Simulation summary

PET-OMAD-S (machine-learned potential) predicts that Ta3Al5 (Pmmm) has a unit cell volume (Z = 1) of 127.6 Å³ and a volume per atom of 15.95 Å³.
DFT (r2SCAN) gives Co5Al4P2 (P-3m1) a volume of the conventional unit cell (Z = 1) of 129.8 Å³.
DFT (PBEsol) predicts that rock-salt strontia has a volume of the unit cell of 134.5 Å³, a number of atoms in the cell of 8 and a volume per atom of 16.81 Å³.
r2SCAN+rVV10 predicts that Ag3Au2In5Se10 (Cm) has a volume of the unit cell (40 atoms) of 1085 Å³.
r2SCAN+rVV10 gives ErInSnCl6 (P312) a volume of the unit cell of 282.6 Å³, a number of formula units Z of 1 and a volume per atom of 31.40 Å³.
DFT (PBEsol) gives Pt3Ag2 (C2/m) a unit cell volume (Z = 2) of 155.4 Å³.
DFT (r2SCAN) gives LiMoO3 (Im-3) a unit cell volume of 414.0 Å³ and a number of atoms in the cell of 40.
DFT (PBEsol) gives platinum monoboride (PtB) (P-3m1) a volume of the unit cell (Z = 2) of 45.60 Å³.
DFT (r2SCAN) predicts that Zr2IrRu3 (R-3m) has a cell volume (hexagonal axes, 18 atoms) of 297.1 Å³.
r2SCAN+rVV10 gives ZnGaAsS (R3m) a volume of the unit cell (hexagonal axes, 12 atoms) of 252.4 Å³ and a volume per atom of 21.03 Å³.
MACE-MPA-0 (machine-learned potential) gives Ba2TiNbS6 (P-3m1) a cell volume V of 237.3 Å³ and a number of atoms in the cell of 10.
DFT (r2SCAN) gives KLi2ThP2 (P-3m1) a cell volume V (Z = 2) of 327.2 Å³.
hybrid DFT (HSE06) gives MgZnIn2As2Se2 (Pm) a unit cell volume of 214.4 Å³ and a number of formula units Z of 1.
DFT (PBEsol) predicts that AuGaCl4 (I-4) has a volume of the conventional unit cell of 327.0 Å³ and a number of atoms in the cell of 12.
r2SCAN-L gives CsGeTeS2 (P1) a unit cell volume (Z = 2) of 353.2 Å³ and a volume per atom of 35.32 Å³.
DFT (r2SCAN) gives BaMnSb2 (P4/nmm) a unit cell volume of 248.0 Å³, a number of atoms in the cell of 8 and a volume per atom of 31.00 Å³.